Simulation summary

Cr2InSi [No. 129] by r2SCAN meta-GGA → enthalpy of formation 0.08 eV per atom
BiBO3 [No. 14] by r2SCAN+rVV10 → density 6.92 g/cc, formation energy ΔE_cp relative to the most competing phases 15 meV/atom, crystal binding energy relative to isolated atoms 5.51 eV per atom